r²SCAN and r²SCAN+rVV10 predicts that Ag4HfSe4 (I-42m) has an electronic permittivity of 6.66, an ionic permittivity of 2.09, a refractive index of 2.58, a birefringence of 0.047, a reflectance below the gap of 0.195 and an electronic polarisability of 35.7 Å³ per formula unit. HSE gives monoclinic AgRu(SO4)2 (C2/m) an electronic permittivity of 3.30, a refractive index of 1.82, a birefringence of 0.133, a reflectance below the gap of 0.084 and an electronic polarisability of 15.8 Å³ per formula unit.